Compound; Symmetry; Method; Result
AlCu; Cmcm; r2SCAN meta-GGA; "plasma frequency along the a axis 9.1 eV; plasma frequency along the b axis 6.7 eV; plasma frequency ω_p along c 8.6 eV"
AuCu3-type Tl3Tm; -; r2SCAN meta-GGA; "unscreened plasma frequency 6.8 eV; Fermi velocity v_F (rms) 0.98 ×10⁶ m/s; Allen–Dynes logarithmically averaged phonon energy 6.6 meV; coupling-weighted RMS phonon energy 7.7 meV; Eliashberg function moment 2∫ω α²F(ω) dω 39 meV²; λ-weighted median phonon energy 6.8 meV"